DFT results

## In1 S3 Si1 (#148)
HSE06+D3 results
cell volume (hexagonal axes, Z = 6): 620.1 Å³
volume per atom: 20.67 Å³

## Mg3 O6 Rh1 (#148)
DFT (PBEsol) results
cell volume (hexagonal axes, Z = 6): 636.8 Å³
volume per atom: 10.61 Å³

## YPt2Ga3 (P6/mmm)
PET-MAD-S 1.6 (machine-learned potential) results
volume of the conventional unit cell (6 atoms): 104.9 Å³
volume per atom: 17.49 Å³

## C₂H₈NO₆P (#14)
r2SCAN+rVV10 results
volume of the conventional unit cell: 607.0 Å³
number of atoms in the cell: 72

## Ag2 As1 K1 O4 (#121)
r2SCAN meta-GGA results
unit-cell volume: 244.8 Å³
number of formula units Z: 2

## GdCd4O(BO3)3 (Cm)
BEEF-vdW results
unit cell volume: 454.0 Å³
number of atoms in the cell: 36

## NbMo3Ru4 (P-6m2)
HISS results
unit cell volume (Z = 1): 115.3 Å³

## In1 Sc1 Se3 (#160)
r2SCAN+D3(BJ) results
unit cell volume (hexagonal axes, Z = 3): 396.7 Å³
volume per atom: 26.45 Å³

## Ca2 Ge1 Si1 Zn2 (#187)
r2SCAN+D3(BJ) results
unit cell volume: 125.0 Å³
number of formula units Z: 1
volume per atom: 20.83 Å³

## Ga1 In1 V6 (#200)
r2SCAN meta-GGA results
unit cell volume: 119.9 Å³
number of atoms in the cell: 8

## Mo1 Si2 (#62)
r2SCAN meta-GGA results
unit cell volume: 169.0 Å³
number of formula units Z: 4

## C2 Si1 Ti1 (#186)
PET-OMat-S (machine-learned potential) results
cell volume V (8 atoms): 95.42 Å³
volume per atom: 11.93 Å³

## Ga1 Ni2 Si1 (#123)
DFT (PBEsol) results
conventional cell volume: 45.66 Å³
number of formula units Z: 1

## H1 Nb6 Sb2 (#115)
r2SCAN meta-GGA results
unit cell volume: 149.9 Å³
number of atoms in the cell: 9

## CoNbF6 (P-1)
r2SCAN+U results
volume of the unit cell (8 atoms): 110.4 Å³

## In1 N4 Sc2 Y1 (#66)
PET-OMAD-S (machine-learned potential) results
cell volume V: 393.6 Å³
number of formula units Z: 4
volume per atom: 12.30 Å³